DFT results

At the r2SCAN level, Ag1 Pd3 Sb4 Sr2 [No. 115] shows an ε2^inter(0.5 eV) of 68, an ε2^inter(0.75 eV) of 44, an ε2^inter(1 eV) of 32, an ε2^inter(1.25 eV) of 22, an ε2^inter(1.5 eV) of 12 and an ε2^inter(2 eV) of 6.2.
According to r2SCAN, Al1 Au8 [No. 139] has an ε2^inter(0.5 eV) of 118, an ε2^inter(0.75 eV) of 38, an ε2^inter(1 eV) of 15, an ε2^inter(1.25 eV) of 8.3, an ε2^inter(1.5 eV) of 5.8 and an ε2^inter(2 eV) of 3.6.